Calculated properties

Crystal; Space group; System; Theory; Remark; Result
Cu3AsS4; P-43m; dilute Sn solute; r²SCAN; it replaces As; "heat of solution at saturation -0.29 eV; change of volume 7.6 Å³ per solute atom"
B2 Ni1 Ta1; Pnma; dilute Si dopant; r²SCAN; it replaces B; "heat of solution at saturation 1.70 eV; change of volume 8.1 Å³ per solute atom"
C1 V2; P-3m1; dilute Se dopant; r²SCAN; it replaces C; "heat of solution at saturation 4.23 eV; change of volume 12.1 Å³ per solute atom"
L10 NiCu; -; dilute V dopant; r²SCAN; it replaces Cu; "heat of solution at saturation -0.34 eV; change of volume 0.7 Å³ per solute atom; solute moment -0.3 μB"
Nb5Ge3; I4/mcm; dilute Sb solute; r²SCAN; it replaces Ge; "heat of solution at saturation 0.24 eV; change of volume 6.5 Å³ per solute atom"
CuAu-I-type MnIr; -; dilute Bi dopant; r²SCAN; it replaces Ir; "heat of solution at saturation 1.55 eV; change of volume 12.9 Å³ per solute atom"
MoRu7; P-6m2; dilute Ba solute; r²SCAN; it replaces Mo; "heat of solution at saturation 5.49 eV; change of volume 10.3 Å³ per solute atom"
Mn5Si3-type Zr5Si3; P63/mcm; dilute Sb solute; r²SCAN; it replaces Si; "heat of solution at saturation 0.38 eV; change of volume 8.6 Å³ per solute atom"